First-principles data

DFT-r2SCAN predicts that monoclinic Ru3MoNb6 [P21/m, no. 11] has a mean Bader basin volume (Nb) of 14.6 Å³, a mean Bader basin volume (Mo) of 17.9 Å³ and a mean Bader basin volume (Ru) of 19.2 Å³.

r2SCAN + SOC predicts that n-type conduction in monoclinic GaLa2N3 [C2/c, no. 15] has a Seebeck coefficient at 600 K (doping 1e+18 per cm³) of -670 μV/K, a Seebeck coefficient at 600 K (doping 1e+19 per cm³) of -473 μV/K, a Seebeck coefficient at 600 K (doping 1e+20 per cm³) of -282 μV/K and a Seebeck coefficient at 600 K (doping 1e+21 per cm³) of -118 μV/K.

DFT-r2SCAN gives monoclinic VCrMnS4 [Cm, no. 8] a nearest neighbours (Cr–S) of 2.37 Å, a nearest neighbours (Mn–S) of 2.37 Å and a nearest neighbours (V–S) of 2.42 Å.

DFT-r2SCAN gives orthorhombic HfRu2Si [Cmcm, no. 63] a colour CIELAB (L*) of 77, a colour CIELAB (a*) of -1, a colour CIELAB (b*) of 2 and a colour CIELAB (C*) of 2.

DFT-r2SCAN gives tetragonal ZnCoZr2 [P4/mmm, no. 123] a bulk modulus of 122 GPa.

r2SCAN+rVV10 with HSE06 band edges gives Ag at the Hg position (Ag_{Hg}) in tetragonal HgLiCsTe2 [I-4m2, no. 119] (remark: further charges may be stable) a unpaired electrons (charge 0) of 1 and a unpaired electrons (charge -1) of 0.00.

DFT-r2SCAN gives orthorhombic Al2Ni2Si [Pmmn, no. 59] a mean interband ε2 from 800 to 2500 nm of 19.

PET-OMAD-S (machine-learned potential) gives 3C-SiC [F-43m, no. 216] ((111) in-plane biaxial strain of +1%) an energy relative to the unstrained cell of 3.541 meV/atom and a mean in-plane stress, positive in tension of 5.374 GPa.

r2SCAN+U predicts that monoclinic Tb2CuS2O12H4 [P21/c, no. 14] has a Neel temperature without 4f moments of 7.7 K, a mean field temperature without 4f moments of 16 K and a Curie Weiss temperature without 4f moments of -19 K.

DFT-r2SCAN predicts that tetragonal FeMn2Nb3 [P4/mmm, no. 123] has an energy of formation of 0.04 eV/atom.

DFT-r2SCAN gives tetragonal Y5CSe4 [I4/m, no. 87] a states at the Fermi level of 0.43 per eV per atom.

DFT-r2SCAN gives cubic InPt4Tb [F-43m, no. 216] an electrons per atom (filled shells, Tb 5d) of 2.2, a band centre from the Fermi level (filled shells, Tb 5d) of -3.52 eV, an electrons per atom (filled shells, Pt 5d) of 8.9, a band centre from the Fermi level (filled shells, Pt 5d) of -3.54 eV, an electrons per atom (filled shells, In 5s) of 1.3 and a band centre from the Fermi level (filled shells, In 5s) of -5.62 eV.

r2SCAN+rVV10 predicts that monoclinic Bi2MoS [C2/m, no. 12] has a volume of 25.4 Å³/atom.

r2SCAN+U gives BiFeCr2O8 [C2/m] an electron mass (at 11° from [101]) of 0.92 m_e, an electron mass (along b) of 2.9 m_e and an electron mass (at 7° from [10−1]) of 5.1 m_e.

r2SCAN+rVV10 predicts that rhombohedral In5Te6 [R-3m, no. 166] has a spin polarisation of the current, negative for the minority spin of 0.00 %, a root-mean-square Fermi velocity of 8.35 10⁵ m/s, a lowest plasma frequency of any direction of 1.96 eV, a resistivity times mean free path of 25.1 10⁻¹⁶ Ω m², a resistivity times mean free path, along the best axis of 18.4 10⁻¹⁶ Ω m² and a resistivity times mean free path, along the worst axis of 94.6 10⁻¹⁶ Ω m².

r2SCAN+D3(BJ)-ATM gives a neutral Ru-on-Ti antisite (Ru_{Ti}) in tetragonal RuTiBa2O6 [P4/mmm, no. 123] (40-atom supercell) a density of states within about 0.4 eV of the Fermi level of 0.206 states/eV per atom, a spin polarisation near the Fermi level of -59.00 %, a net spin moment of the cell of 10.13 μB and a largest spin moment on one atom of 1.166 μB.